HSE06 predicts that Hf4AuGeN2 in P-6m2 (remark: doubtful: it includes the strain energy of another functional's geometry) has an E_form of -1.1 eV/atom.